Ca5AgO6 in C2/m by r2SCAN shifted to the HSE06 gap => long-wavelength limit of the optical refractive index n_∞ 2.10, optical dielectric constant 4.42, refractive index at a wavelength of 589 nm 2.19, optical anisotropy Δn in the long-wavelength limit 0.343, Δn(589 nm) 0.514, threshold energy for direct absorption of 1 per micrometer 1.69 eV
HoAsSe in Pnma, at a temperature of 600 K by r²SCAN => median free path of the heat carriers 8.2 nm, median heat-carrier speed 2.0 km/s, median relaxation time of heat-carrying phonons 4.4 ps
Ca₂Pt₃ZnGa₄ in P-4m2 by r²SCAN => density of states at the Fermi energy including spin-orbit interaction 0.45 per eV per atom
a-O₆₀Zn₂₀Sn₂₀, V_Sn, site-to-site average by HSE06 (remark: this method failed its lab check; a learned potential made the glass) => transition level ε(2-/3-) measured from the VBM 2.14 eV, transition level ε(2-/3-) measured down from the CBM 0.36 eV, transition level ε(3-/4-) measured from the VBM 1.67 eV, transition level ε(3-/4-) measured down from the CBM 0.83 eV, transition level ε(2-/4-) measured from the VBM 1.91 eV, transition level ε(2-/4-) measured down from the CBM 0.60 eV